{"formula": "CsBi₂Br₇", "sg": "#2", "xc": "r2SCAN+rVV10", "bulk/shear modulus ratio": 2.22, "v_l [km/s]": 2.21, "shear sound velocity [km/s]": 1.17, "mean sound velocity v_m [km/s]": 1.31, "Θ_D [K]": 118, "theoretical minimum κ_L [W/m·K]": 0.23}
{"formula": "ErZn₃", "sg": "#62", "xc": "r²SCAN", "remark": "metallic, and in good metals electrons carry most of the heat", "bulk/shear modulus ratio": 1.81, "v_l [km/s]": 4.15, "shear sound velocity [km/s]": 2.34, "mean sound velocity v_m [km/s]": 2.60, "Θ_D [K]": 298, "theoretical minimum κ_L [W/m·K]": 0.73}
{"formula": "Au₄InP₁₀", "sg": "#160", "xc": "r²SCAN", "remark": "metallic, and in good metals electrons carry most of the heat", "bulk/shear modulus ratio": 2.13, "v_l [km/s]": 4.66, "shear sound velocity [km/s]": 2.50, "mean sound velocity v_m [km/s]": 2.80, "Θ_D [K]": 310, "theoretical minimum κ_L [W/m·K]": 0.75}
{"formula": "Y₆C₃Te₂", "sg": "#12", "xc": "r²SCAN", "remark": "metallic, and in good metals electrons carry most of the heat", "bulk/shear modulus ratio": 1.60, "v_l [km/s]": 5.15, "shear sound velocity [km/s]": 3.01, "mean sound velocity v_m [km/s]": 3.33, "Θ_D [K]": 347, "theoretical minimum κ_L [W/m·K]": 0.76}
{"formula": "TaNbB", "sg": "#63", "xc": "r²SCAN", "remark": "metallic, and in good metals electrons carry most of the heat", "bulk/shear modulus ratio": 1.67, "v_l [km/s]": 6.10, "shear sound velocity [km/s]": 3.52, "mean sound velocity v_m [km/s]": 3.91, "Θ_D [K]": 487, "theoretical minimum κ_L [W/m·K]": 1.3}
{"formula": "NdB₃O₆ (neodymium metaborate)", "sg": "#15", "xc": "r²SCAN", "bulk/shear modulus ratio": 2.31, "v_l [km/s]": 6.93, "shear sound velocity [km/s]": 3.63, "mean sound velocity v_m [km/s]": 4.06, "Θ_D [K]": 559, "theoretical minimum κ_L [W/m·K]": 1.7}
{"formula": "Sr₃ZnIn₃", "sg": "#12", "xc": "r²SCAN", "remark": "metallic, and in good metals electrons carry most of the heat", "bulk/shear modulus ratio": 2.04, "v_l [km/s]": 3.33, "shear sound velocity [km/s]": 1.81, "mean sound velocity v_m [km/s]": 2.02, "Θ_D [K]": 190, "theoretical minimum κ_L [W/m·K]": 0.38}
{"formula": "Sc2W2C3", "sg": "C2/m", "xc": "r²SCAN", "remark": "metallic, and in good metals electrons carry most of the heat", "bulk/shear modulus ratio": 1.38, "v_l [km/s]": 6.19, "shear sound velocity [km/s]": 3.76, "mean sound velocity v_m [km/s]": 4.15, "Θ_D [K]": 527, "theoretical minimum κ_L [W/m·K]": 1.4}
{"formula": "SrAl₂As₂", "sg": "#166", "xc": "r2SCAN+rVV10", "bulk/shear modulus ratio": 1.47, "v_l [km/s]": 5.49, "shear sound velocity [km/s]": 3.28, "mean sound velocity v_m [km/s]": 3.63, "Θ_D [K]": 371, "theoretical minimum κ_L [W/m·K]": 0.79}
{"formula": "Sb₂Te₅", "sg": "#12", "xc": "r2SCAN+rVV10", "bulk/shear modulus ratio": 1.42, "v_l [km/s]": 1.95, "shear sound velocity [km/s]": 1.18, "mean sound velocity v_m [km/s]": 1.30, "Θ_D [K]": 114, "theoretical minimum κ_L [W/m·K]": 0.21}
{"formula": "Sr₆Nb₂O₁₁", "sg": "#1", "xc": "r²SCAN", "bulk/shear modulus ratio": 2.01, "v_l [km/s]": 5.72, "shear sound velocity [km/s]": 3.13, "mean sound velocity v_m [km/s]": 3.49, "Θ_D [K]": 417, "theoretical minimum κ_L [W/m·K]": 1.1}
{"formula": "NbV₄Ru₅", "sg": "#123", "xc": "r²SCAN", "remark": "metallic, and in good metals electrons carry most of the heat", "bulk/shear modulus ratio": 2.59, "v_l [km/s]": 6.32, "shear sound velocity [km/s]": 3.19, "mean sound velocity v_m [km/s]": 3.57, "Θ_D [K]": 443, "theoretical minimum κ_L [W/m·K]": 1.2}
{"formula": "VNi₉In₂", "sg": "#123", "xc": "r²SCAN", "remark": "metallic, and in good metals electrons carry most of the heat", "bulk/shear modulus ratio": 2.24, "v_l [km/s]": 5.74, "shear sound velocity [km/s]": 3.03, "mean sound velocity v_m [km/s]": 3.39, "Θ_D [K]": 441, "theoretical minimum κ_L [W/m·K]": 1.3}
{"formula": "C₄H₆O₂N₂", "sg": "#14", "xc": "r2SCAN+rVV10", "bulk/shear modulus ratio": 2.20, "v_l [km/s]": 4.62, "shear sound velocity [km/s]": 2.46, "mean sound velocity v_m [km/s]": 2.75, "Θ_D [K]": 411, "theoretical minimum κ_L [W/m·K]": 1.3}
{"formula": "ordered Hg₀.₅Cd₀.₅S", "sg": "#31", "xc": "r2SCAN+rVV10", "bulk/shear modulus ratio": 4.29, "v_l [km/s]": 3.63, "shear sound velocity [km/s]": 1.53, "mean sound velocity v_m [km/s]": 1.73, "Θ_D [K]": 176, "theoretical minimum κ_L [W/m·K]": 0.43}
{"formula": "LiGeBO₄", "sg": "#82", "xc": "r²SCAN", "bulk/shear modulus ratio": 1.55, "v_l [km/s]": 7.05, "shear sound velocity [km/s]": 4.16, "mean sound velocity v_m [km/s]": 4.61, "Θ_D [K]": 637, "theoretical minimum κ_L [W/m·K]": 1.8}
{"formula": "MgTe (magnesium telluride)", "sg": "#194", "xc": "r2SCAN+rVV10", "bulk/shear modulus ratio": 1.75, "v_l [km/s]": 4.34, "shear sound velocity [km/s]": 2.47, "mean sound velocity v_m [km/s]": 2.75, "Θ_D [K]": 276, "theoretical minimum κ_L [W/m·K]": 0.59}
{"formula": "La₅CO₄", "sg": "#71", "xc": "r²SCAN", "remark": "metallic, and in good metals electrons carry most of the heat", "bulk/shear modulus ratio": 1.90, "v_l [km/s]": 5.39, "shear sound velocity [km/s]": 3.00, "mean sound velocity v_m [km/s]": 3.34, "Θ_D [K]": 380, "theoretical minimum κ_L [W/m·K]": 0.93}
{"formula": "HfTi₄N₆", "sg": "#63", "xc": "r²SCAN", "remark": "metallic, and in good metals electrons carry most of the heat", "bulk/shear modulus ratio": 1.58, "v_l [km/s]": 8.50, "shear sound velocity [km/s]": 4.98, "mean sound velocity v_m [km/s]": 5.52, "Θ_D [K]": 762, "theoretical minimum κ_L [W/m·K]": 2.2}
{"formula": "C₃H₉Cl₃MnN₂O₂", "sg": "#29", "xc": "r2SCAN+U+rVV10", "bulk/shear modulus ratio": 2.65, "v_l [km/s]": 4.00, "shear sound velocity [km/s]": 2.01, "mean sound velocity v_m [km/s]": 2.25, "Θ_D [K]": 294, "theoretical minimum κ_L [W/m·K]": 0.86}
{"formula": "Ca2WMoO6", "sg": "C2/m", "xc": "r2SCAN+U", "bulk/shear modulus ratio": 2.89, "v_l [km/s]": 6.43, "shear sound velocity [km/s]": 3.13, "mean sound velocity v_m [km/s]": 3.51, "Θ_D [K]": 454, "theoretical minimum κ_L [W/m·K]": 1.3}
{"formula": "HfZrBi4", "sg": "I422", "xc": "r2SCAN+rVV10", "remark": "metallic, and in good metals electrons carry most of the heat", "bulk/shear modulus ratio": 2.11, "v_l [km/s]": 3.41, "shear sound velocity [km/s]": 1.83, "mean sound velocity v_m [km/s]": 2.05, "Θ_D [K]": 206, "theoretical minimum κ_L [W/m·K]": 0.45}
{"formula": "CuInAl4S8", "sg": "R3m", "xc": "r²SCAN", "bulk/shear modulus ratio": 2.07, "v_l [km/s]": 6.59, "shear sound velocity [km/s]": 3.57, "mean sound velocity v_m [km/s]": 3.99, "Θ_D [K]": 449, "theoretical minimum κ_L [W/m·K]": 1.1}
{"formula": "CsMn(SCN)₃", "sg": "#14", "xc": "r²SCAN", "bulk/shear modulus ratio": 2.23, "v_l [km/s]": 2.99, "shear sound velocity [km/s]": 1.59, "mean sound velocity v_m [km/s]": 1.77, "Θ_D [K]": 187, "theoretical minimum κ_L [W/m·K]": 0.43}
{"formula": "Mn₂NbS₆", "sg": "#12", "xc": "r2SCAN+rVV10", "remark": "metallic, and in good metals electrons carry most of the heat", "bulk/shear modulus ratio": 2.01, "v_l [km/s]": 4.14, "shear sound velocity [km/s]": 2.27, "mean sound velocity v_m [km/s]": 2.53, "Θ_D [K]": 282, "theoretical minimum κ_L [W/m·K]": 0.68}
{"formula": "AgHf₄N₃", "sg": "#166", "xc": "r²SCAN", "remark": "metallic, and in good metals electrons carry most of the heat", "bulk/shear modulus ratio": 1.83, "v_l [km/s]": 5.14, "shear sound velocity [km/s]": 2.89, "mean sound velocity v_m [km/s]": 3.22, "Θ_D [K]": 399, "theoretical minimum κ_L [W/m·K]": 1.1}
{"formula": "ScMgAuZn", "sg": "#216", "xc": "r²SCAN", "remark": "metallic, and in good metals electrons carry most of the heat", "bulk/shear modulus ratio": 2.33, "v_l [km/s]": 4.30, "shear sound velocity [km/s]": 2.24, "mean sound velocity v_m [km/s]": 2.51, "Θ_D [K]": 286, "theoretical minimum κ_L [W/m·K]": 0.72}
{"formula": "MnCo₂GaC", "sg": "#123", "xc": "r²SCAN", "remark": "metallic, and in good metals electrons carry most of the heat", "bulk/shear modulus ratio": 1.74, "v_l [km/s]": 5.78, "shear sound velocity [km/s]": 3.29, "mean sound velocity v_m [km/s]": 3.66, "Θ_D [K]": 489, "theoretical minimum κ_L [W/m·K]": 1.4}
{"formula": "Ni₂V₂O₇ (nickel(II) pyrovanadate)", "sg": "#12", "xc": "r2SCAN+U", "bulk/shear modulus ratio": 2.73, "v_l [km/s]": 6.87, "shear sound velocity [km/s]": 3.41, "mean sound velocity v_m [km/s]": 3.83, "Θ_D [K]": 500, "theoretical minimum κ_L [W/m·K]": 1.5}
{"formula": "Pt₃Au₂", "sg": "#166", "xc": "r²SCAN", "remark": "metallic, and in good metals electrons carry most of the heat", "bulk/shear modulus ratio": 5.13, "v_l [km/s]": 3.71, "shear sound velocity [km/s]": 1.46, "mean sound velocity v_m [km/s]": 1.65, "Θ_D [K]": 195, "theoretical minimum κ_L [W/m·K]": 0.58}
{"formula": "Ca₄Mn₂O₇", "sg": "#64", "xc": "r2SCAN+U", "bulk/shear modulus ratio": 1.89, "v_l [km/s]": 7.12, "shear sound velocity [km/s]": 3.96, "mean sound velocity v_m [km/s]": 4.41, "Θ_D [K]": 567, "theoretical minimum κ_L [W/m·K]": 1.6}
{"formula": "La₆BiTe₅", "sg": "#12", "xc": "r2SCAN+rVV10", "remark": "metallic, and in good metals electrons carry most of the heat", "bulk/shear modulus ratio": 2.22, "v_l [km/s]": 3.74, "shear sound velocity [km/s]": 1.98, "mean sound velocity v_m [km/s]": 2.22, "Θ_D [K]": 203, "theoretical minimum κ_L [W/m·K]": 0.41}